First-principles data

| compound | symmetry | system | method | remark | result | experiment |
|---|---|---|---|---|---|---|
| RaSeF | C2/m, monoclinic | - | r2SCAN+rVV10 | - | effective hole mass parallel to b 0.80 m0; mh* (7° from a*) 14 m0 | - |
| scandium niobate (ScNbO4) | P21212, orthorhombic | - | DFT-PBEsol | - | static dielectric constant κ 79.7 | - |
| chalcopyrite ZnSnP2 | I-42d | +0.8% uniaxial strain along [001] | MVS | - | theoretical VBM–CBM gap 1.85 eV | unstrained ZnSnP2 (chalcopyrite, I-42d): band gap = 1.45 eV |
| Cu3TaTe2Se2 | F-43m | - | r2SCAN+rVV10 | - | bulk modulus B0 40 GPa | - |
| Ba2SrWO6 | C2/m | holes | HSE06 + spin-orbit coupling | - | Seebeck coefficient at 300 K and a carrier concentration of 1e+18 cm⁻³ 679 μV K⁻¹; Seebeck coefficient at 300 K and a carrier concentration of 1e+19 cm⁻³ 482 μV K⁻¹; Seebeck coefficient at 300 K and a carrier concentration of 1e+20 cm⁻³ 292 μV K⁻¹; Seebeck coefficient at 300 K and a carrier concentration of 1e+21 cm⁻³ 142 μV K⁻¹ | - |
| cobalt sulfarsenide (CoAsS) | P213, cubic | - | DFT-PBEsol | - | lowest zone-centre optic mode frequency (negative when imaginary) 159.8 cm⁻¹; average lattice thermal conductivity at 300 K 31.64 W/(m K); average lattice thermal conductivity of the isotopically pure crystal at 300 K 31.76 W/(m K) | - |
| zinc hexafluorotitanate (ZnTiF6) | Fm-3m, cubic | biaxially strained by +3% in the (001) plane | PET-MAD-S 1.6 (machine-learned potential) | - | E(ε) − E(0) 15.03 meV atom⁻¹; average in-plane stress (tensile positive) 4.967 GPa | - |
| Ni3RuIr3 | P63/m, hexagonal | - | DFT-r2SCAN | - | worst-axis ρ0λ 15.5 ×10⁻¹⁶ Ω m²; degree of spin polarization of the current -3 % | - |
| TlLuO2 | R-3m, rhombohedral | - | r2SCAN+rVV10 | - | ΔEf -2.61 eV per atom | - |
| CaLa2S2F4 | I4/mmm, tetragonal | - | DFT-r2SCAN | - | electric field gradient Vzz at Ca 0.55 ×10²¹ V/m²; η of the EFG at Ca 0.00; Ca quadrupolar coupling constant CQ (absolute value) 0.541 MHz; highest NQR transition frequency for Ca 0.116 MHz; electric field gradient Vzz at La 3.04 ×10²¹ V/m²; η of the EFG at La 0.00 | - |
| CoRu3 | P-6m2, hexagonal | - | DFT-r2SCAN | - | ZPE-induced relative change in equilibrium volume 0.37 % of volume; volume V at T = 300 K 13.05 A^3/atom; density at 300 K 11.52 g/cm^3; static-lattice bulk modulus 288 GPa; B(0 K) 284 GPa; B(300 K) 278 GPa | - |
| Cs3In2Bi3 | Cmcm | - | r2SCAN+rVV10 | - | ΔEf -0.46 eV per atom | - |
| RaBrCl | Pnma, orthorhombic | - | r2SCAN+rVV10 | - | electron effective mass along b 0.55 m0; electron mass parallel to the a-axis 0.60 m0; effective mass of electrons along the crystallographic c axis 0.61 m0 | - |
| TmSc2Cu | Pnma, orthorhombic | - | DFT-r2SCAN | - | Cu quadrupolar coupling constant CQ (absolute value) 18.1 MHz; highest NQR transition frequency for Cu 9.12 MHz | - |
| ZnBe2Se3 | Cc, monoclinic | 300 K | DFT-r2SCAN | - | phonon thermal conductivity in the a direction inside one 100 nm grain 7.6 W/(m K); intragranular κ_lat along the b axis (grain size 100 nm) 6.6 W/(m K); intragranular κ_lat along the c axis (grain size 100 nm) 8.1 W/(m K) | - |
| MnFeGaO4 | Imma, orthorhombic | 300 K | r2SCAN+U | - | κph 16 W/(m K); isotopically pure lattice thermal conductivity 16 W/(m K); polycrystalline lattice thermal conductivity (100 nm grain size) 7.4 W/(m K); lattice thermal diffusivity 5.3 mm²/s; isochoric volumetric heat capacity 2.94 MJ/(m³ K); heat-capacity-weighted phonon–phonon linewidth in per cent of frequency 2.0 | - |
| HfCoNiAl | F-43m | - | DFT-r2SCAN | - | optical absorption per unit volume of a small spherical particle in water between 400 and 700 nm 14 μm²/μm³; optical absorption per unit volume of a small spherical particle in water between 700 and 1350 nm 3.7 μm²/μm³ | - |
| YTeBr | Pmmn, orthorhombic | two-dimensional crystal, 2-layer | HSE06+D3 | - | cleavage energy 0.17 J/m2 | - |
| calcium tetraborate (CaB4O7) | Pmn21, orthorhombic | Be atom occupying a B lattice site, at (0.25, 0.82, 0.02) on the 4b Wyckoff position | r2SCAN with HSE06 band edges | further charges may be stable | emission bandwidth at 300 K for electron capture by a center of charge 0 0.94 eV | - |
| BaSmCuSe2S | Cmcm | - | r2SCAN+rVV10 shifted to the HSE06 gap | - | refractive index along the a axis at 589 nm 2.79; real part of the refractive index for E ∥ b at 589 nm 2.70; c-axis refractive index at 589 nm 2.75 | - |
| ordered Ni3As0.5P0.5 | Amm2, orthorhombic | - | DFT-r2SCAN | - | Ni 3d partial density of states at the Fermi level per eV per Ni atom 0.74; As 4s partial density of states at the Fermi level per eV per As atom 0.063; As 4p partial density of states at the Fermi level per eV per As atom 0.39; P 3p partial density of states at the Fermi level per eV per P atom 0.33 | - |
| Pt3Ge | C2/m | - | DFT-r2SCAN | - | average Bader volume per Pt atom 16.8 Å3; average Bader volume per Ge atom 11.1 Å3 | - |
| Y7Au2Te2 | Imm2, orthorhombic | - | DFT-r2SCAN | - | bulk modulus B0 64 GPa | - |
| I4/mmm ZrAl3(001) on P213 RuSi(110) | - | - | r2SCAN+rVV10 with HSE06 band edges | this method failed a lab check: a barrier's change between two metals on one substrate | n-SBH 0.404 eV; p-SBH 0.292 eV | - |